Computed values

crystal	symmetry	system	theory	remark	result
AuCaZn₃	I4mm, no. 107	-	HSE12s	-	theoretical Eg 0.0 eV
Pt₆SnZn	P4/mmm, no. 123	-	DFT (r2SCAN)	-	imaginary part of the dielectric constant due to interband transitions at 0.5 eV 31; imaginary part of the dielectric constant due to interband transitions at 0.75 eV 29; imaginary part of the dielectric constant due to interband transitions at 1 eV 26; imaginary part of the dielectric constant due to interband transitions at 1.25 eV 27; imaginary part of the dielectric constant due to interband transitions at 1.5 eV 35; imaginary part of the dielectric constant due to interband transitions at 2 eV 40
TiRhCuAl	F-43m	-	DFT (r2SCAN)	-	lowest zone-center optical phonon frequency (negative if imaginary) 117.3 cm-1
C15H17N3O2S	P-1	-	r²SCAN+rVV10	-	energy above the convex hull 244 meV/atom; atomisation energy per atom 4.79 eV atom⁻¹; ρ_calc 1.45 g/cm^3
layered LiNbO₂	-	manganese on the lithium site (Mn_{Li}), 25% Mn doping	DFT-PBEsol	-	total magnetic moment per cell 3.901 Bohr magnetons; maximum spin magnetic moment on a single atom 3.279 Bohr magnetons
BCo	Pnma, no. 62	-	DFT (r2SCAN)	-	density of states at the Fermi level 0.11 per eV per atom
Ba₂CuPdSb₂	P-6m2, no. 187	-	r²SCAN+rVV10	-	average Bader volume of Ba 28.0 Å^3; average Bader volume of Pd 26.4 Å^3; average Bader volume of Cu 21.1 Å^3; average Bader volume of Sb 36.0 Å^3
AgAsO₅Sn	C2/c, no. 15	-	DFT (r2SCAN)	-	DOS effective mass md* of the conduction band 0.32 m0; conduction band effective density of states Nc at 300 K 4.6e+18 cm⁻³; energy offset of the second conduction band from the first 2.72 eV; hole effective mass 4.0 m0; m*_DOS,h 3.7 m0; hole effective density of states (Nv) at 300 K 1.8e+20 cm⁻³
Cs₃F₆N₃O₉Sb₂	C2/c, no. 15	-	DFT (r2SCAN)	-	average Bader volume of Cs 36.5 Å^3; average Bader volume of Sb 17.9 Å^3; average Bader volume of N 5.8 Å^3; average Bader volume of O 16.0 Å^3; average Bader volume of F 16.7 Å^3
Ba₃In₂O₆	I4/mmm, no. 139	nitrogen on the oxygen site (N_{O}), 8g (0, 0.5, 0.08)	r²SCAN with HSE06 band edges	-	(0/+1) defect level above the top of the valence band 0.59 eV; (0/+1) defect level below the bottom of the conduction band 1.50 eV; (-1/0) defect level above the top of the valence band 1.94 eV; (-1/0) defect level below the bottom of the conduction band 0.16 eV
Cs₂F₇Pa	C2/c, no. 15	(10-1) surface plane, F termination above Cs	DFT (r2SCAN)	-	outward relaxation of surface F atoms relative to the slab center -0.10 Å
AlCoFe₇Sn	R3m, no. 160	compare: mixture	RPBE against the same mixture relaxed again	-	RPBE energy relative to the mixture of competing phases 59 meV/atom
Ga₃IrY₂	P6₃/mmc, no. 194	-	DFT (r2SCAN)	-	ρλ along the worst axis 49.5 ×10⁻¹⁶ Ω m²; degree of transport spin polarisation -1 %
CuGeInSe₄	I-4, no. 82	-	r²SCAN + SOC	The undoped crystal's own electrons and holes change the coefficient by 10 μV/K or more up to 10¹⁸ per cm³ at 900 K, and the second set's often at heavier doping and lower temperature too. Those values hang on the gap, and on giving electrons and holes the same relaxation time. r2SCAN usually makes a gap too narrow. HSE06 gives these bands a gap of 1.64 eV	thermopower S (undoped, T = 600 K) -608 μV K⁻¹; thermopower S (undoped, T = 900 K) -408 μV K⁻¹
AgNb₂	P4/nmm, no. 129	-	DFT-PBEsol	-	lowest zone-center optical phonon frequency (negative if imaginary) 74.33 cm-1; basal-plane resistivity due to electron-phonon scattering at 300 K 30.99 μΩ·cm; phonon contribution to the c-axis resistivity at 300 K 27.72 μΩ·cm; λ 0.628; average distance an electron travels between collisions at 300 K 4.849 nm
CoSi on BeTe(110)	-	-	DFT (r2SCAN)	-	specific interfacial energy 2.02 J/m^2
PdTi2S4	C2/m	-	DFT (r2SCAN)	-	second-order elastic constant C11 143 GPa; second-order elastic constant C12 65.7 GPa; second-order elastic constant C13 58.4 GPa; second-order elastic constant C22 169 GPa; second-order elastic constant C23 47.8 GPa; second-order elastic constant C33 143 GPa
C₂NbSiTa₂	I4mm, no. 107	using the Ta₂VC₂Si cell parameters	optB86b-vdW	-	average DOS within approximately ±0.2 eV of the Fermi level 0.246 states/eV per atom
Cs₂I₆Pt	Fm-3m, no. 225	(111) plane strained biaxially by +1.5%	mBJ	doubtful	hole effective mass (harmonic mean over directions) 1.214 m0
quadruple perovskite Cu₃Mn₄O₁₂Pr	Im-3, no. 204	-	r²SCAN+U	-	μ_Cu (excl. 4f moments) -0.68 Bohr magnetons; μ_Mn (excl. 4f moments) 2.90 Bohr magnetons; μ_O (excl. 4f moments) -0.10 Bohr magnetons
RhPdGaAl	P4mm	-	DFT (r2SCAN)	-	Ga 4p orbital occupancy per atom 2.1; gallium 4p band centre (filled states only, Fermi level at zero) -4.65 eV; Al 3p orbital occupancy per atom 2.1; aluminum 3p band centre (filled states only, Fermi level at zero) -4.67 eV
Ga₃Se₄	P-43m, no. 215	-	r²SCAN+rVV10	-	CIE 1976 lightness 44; a* (CIELAB colour) -3; CIE b* -19; chroma C* 19
Br₂CaH₂	P-1, no. 2	-	DFT (r2SCAN)	-	energy above the convex hull 52 meV/atom; atomisation energy per atom 3.22 eV atom⁻¹; ρ_calc 3.06 g/cm^3
cubic CaF₂(110) grown on cubic SrTiO₃(100), coincidence cell 4	-	-	r²SCAN+rVV10 with HSE06 band edges	-	valence band offset ΔEv (positive if lower in SrTiO₃) -3.15 eV; conduction band offset ΔEc (positive if lower in SrTiO₃) 3.00 eV
AlCu₂Sc₄Zn	R-3m, no. 166	-	DFT (r2SCAN)	-	shortest Sc–Zn bond length 2.80 Å; shortest Sc–Cu bond length 2.81 Å; shortest Sc–Al bond length 2.88 Å
O₉P₃Pd	P-1, no. 2	-	DFT (r2SCAN)	-	elastic shear modulus 28.5 GPa; Young's modulus of elasticity 63.5 GPa; ν 0.12; ρ_calc 3.14 g/cm^3; bulk modulus 25.8 GPa; universal anisotropy index A^U 0.97
Be₃MgS₆Zn₂	Pc, no. 7	-	DFT (r2SCAN)	-	bulk modulus B 83 GPa
AgYZn₂	Cmcm, no. 63	-	DFT (r2SCAN)	-	ρλ along the worst axis 16.4 ×10⁻¹⁶ Ω m²
AsKSn	P6₃mc, no. 186	valence-band holes	HSE06 + SOC	-	thermopower at 900 K for a doping level of 1e+18 cm⁻³ 530 μV K⁻¹; thermopower at 900 K for a doping level of 1e+19 cm⁻³ 385 μV K⁻¹; thermopower at 900 K for a doping level of 1e+20 cm⁻³ 197 μV K⁻¹
Pt₇Sn₃	C2/m, no. 12	-	DFT (r2SCAN)	-	free-carrier plasma frequency 2.46 eV; root-mean-square Fermi velocity 3.98 ×10⁵ m/s; ρλ 34.7 ×10⁻¹⁶ Ω m²; lowest plasma frequency ωp 2.10 eV; max. plasma freq. 2.65 eV; ρλ product along the best axis 30.1 ×10⁻¹⁶ Ω m²
ordered Cd₀.₇₅Zn₀.₂₅Te	I-42m, no. 121	aluminum on the zinc site (Al_{Zn})	r²SCAN+rVV10 with HSE06 band edges	-	(0/+1) defect level above the top of the valence band 1.70 eV; (0/+1) defect level below the bottom of the conduction band 0.01 eV
CaPt₂Zn₃	Cmcm, no. 63	-	DFT (r2SCAN)	-	average Bader volume of Ca 14.5 Å^3; average Bader volume of Pt 23.9 Å^3; average Bader volume of Zn 15.3 Å^3